DFT results

BeCuF4 [P21/c]
functional: HSE
cell volume V (Z = 2): 115.6 Å³
volume per atom: 9.633 Å³